Calculated properties

According to DFT (r2SCAN), orthorhombic CuMgInTe$_3$ (C222$_1$, No. 20) (temperature: 300) has a lattice thermal conductivity in r2SCAN at 300 K in the best direction of 7.38 W/(m K), a mean lattice thermal conductivity with one isotope of each element at 300 K by the Boltzmann equation in r2SCAN of 6.76 W/(m K), a share of the heat-carrying phonons' scattering that is by four-phonon collisions at 300 K by the Boltzmann equation in r2SCAN of 16.7 %, a free path beyond which half of the heat is carried at 300 K by the Boltzmann equation in r2SCAN of 170.3 nm, a lattice thermal conductivity along a at 300 K by the Boltzmann equation in r2SCAN of 5.58 W/(m K) and a lattice thermal conductivity along b at 300 K by the Boltzmann equation in r2SCAN of 7.00 W/(m K).